Computed values

Calculations on Cr9Mn3S16 in R3m with r2SCAN yield a unit cell volume (hexagonal axes) of 1548 Å³ and a number of atoms in the cell of 84.